Computed values

## AlNZr2 (#160)
DFT-r2SCAN results
phonon-limited basal-plane resistivity at 300 K: 22.02 μΩ cm
c-axis electron-phonon resistivity at 300 K: 46.43 μΩ cm
total EPC strength λ: 0.373
electron MFP at 300 K: 6.519 nm

## CHf2N (#129)
DFT-PBEsol results
phonon-limited basal-plane resistivity at 300 K: 9.274 μΩ cm
c-axis electron-phonon resistivity at 300 K: 27.28 μΩ cm
total EPC strength λ: 0.346
electron MFP at 300 K: 12.82 nm

## AgCuZr (#129)
DFT-r2SCAN results
phonon-limited basal-plane resistivity at 300 K: 28.42 μΩ cm
c-axis electron-phonon resistivity at 300 K: 30.09 μΩ cm
total EPC strength λ: 0.410
electron MFP at 300 K: 5.879 nm

## ScAl3 (R-3m), on the lattice of YAl3
DFT-PBEsol results
phonon-limited basal-plane resistivity at 300 K: 25.74 μΩ cm
c-axis electron-phonon resistivity at 300 K: 25.57 μΩ cm
total EPC strength λ: 0.331
electron MFP at 300 K: 8.145 nm

## TiNb2Si2 (P4/mbm)
DFT-r2SCAN results
phonon-limited basal-plane resistivity at 300 K: 34.06 μΩ cm
c-axis electron-phonon resistivity at 300 K: 20.55 μΩ cm
total EPC strength λ: 0.156
electron MFP at 300 K: 12.47 nm